Calculated properties

When ScPd2Al4 in R-3m is calculated with PBEsol, the net moment per formula unit is 0.00 μB.

When ClF3 in Pnma is calculated with r2SCAN+rVV10, the total magnetic moment is 0.00 μB/formula unit.